{"compound": "BaSrZnWO6", "space_group": "F-43m", "method": "WC", "volume of the unit cell (40 atoms) [Å³]": 514.8}
{"compound": "orthorhombic barium disulfide (BaS₂)", "space_group": "Cmce", "method": "SevenNet-l3i5+D3(BJ) (machine-learned potential)", "unit cell volume [Å³]": 1436, "number of atoms in the cell": 48, "volume per atom [Å³]": 29.92}